{"formula": "Cd3O2S", "sg": "#9", "xc": "DFT-HSE06", "cell volume [Å³]": 452.3, "number of formula units Z": 4}
{"formula": "Sr2Fe2As2N", "sg": "#12", "xc": "DFT-r2SCAN", "unit-cell volume (14 atoms) [Å³]": 255.7}
{"formula": "ScBeAlC2", "sg": "#156", "xc": "DFT-r2SCAN", "cell volume [Å³]": 51.70, "number of formula units Z": 1}
{"formula": "BaAl2Ge2", "sg": "I4/mmm", "xc": "MACE-MPA-0 (machine-learned potential)", "volume of the unit cell (Z = 2) [Å³]": 242.3, "volume per atom [Å³]": 24.23}
{"formula": "In7P4As2Sb", "sg": "#160", "xc": "DFT-r2SCAN", "volume of the unit cell (hexagonal axes, Z = 3) [Å³]": 1168, "volume per atom [Å³]": 27.80}
{"formula": "K2ClF", "sg": "#123", "xc": "PET-OMAD-S (machine-learned potential)", "volume of the unit cell (4 atoms) [Å³]": 102.9, "volume per atom [Å³]": 25.72}
{"formula": "YTiSi", "sg": "#129", "xc": "BEEF-vdW", "volume of the conventional unit cell (Z = 2) [Å³]": 122.7, "volume per atom [Å³]": 20.46}
{"formula": "V2Te3", "sg": "R-3", "xc": "DFT (LDA)", "volume of the unit cell (hexagonal axes, 30 atoms) [Å³]": 674.4}
{"formula": "Sr2GaN", "sg": "Cmcm", "xc": "DFT-HSE06", "unit-cell volume [Å³]": 397.3, "number of atoms in the cell": 16}
{"formula": "AsSeBr", "sg": "#186", "xc": "PBEsol+D3(BJ)", "unit cell volume [Å³]": 141.9, "number of formula units Z": 2}
{"formula": "cesium graphite", "sg": "#180", "xc": "r2SCAN+rVV10", "cell volume (27 atoms) [Å³]": 376.1}
{"formula": "RuPtAl2", "sg": "#225", "xc": "DFT-r2SCAN", "unit-cell volume [Å³]": 216.8, "number of atoms in the cell": 16}